Computed values

Q: What does DFT (r2SCAN) give for B5InMo5 in No. 65?
A: The unit-cell volume is 510.0 Å³ and the number of atoms in the cell is 44.

Task: estimate the DFT (r2SCAN) result for BGeLiO4 in No. 82.
Answer: unit-cell volume (14 atoms) 140.3 Å³

Task: estimate the DFT (r2SCAN) result for InLa2Zn5 in No. 63.
Answer: unit-cell volume 694.7 Å³, number of atoms in the cell 32 and volume per atom 21.71 Å³

Q: What does DFT (PBEsol) give for Hf2N5Si3 in No. 139?
A: The unit-cell volume is 203.6 Å³ and the number of formula units Z is 2.

Q: What does r2SCAN+rVV10 give for ORb2 in No. 136?
A: The unit-cell volume is 176.7 Å³ and the number of formula units Z is 2.

Q: What does DFT (r2SCAN) give for Sc4Ir2Ag in R-3m?
A: The unit-cell volume (hexagonal axes) is 406.1 Å³ and the number of atoms in the cell is 21.

Task: estimate the PET-MAD-S 1.6 (machine-learned potential) result for N2NbTa in No. 156.
Answer: unit-cell volume 51.83 Å³ and number of formula units Z 1

Q: What does PET-MAD-S 1.6 (machine-learned potential) give for As4Ga4InP in No. 44?
A: The unit-cell volume (20 atoms) is 466.9 Å³.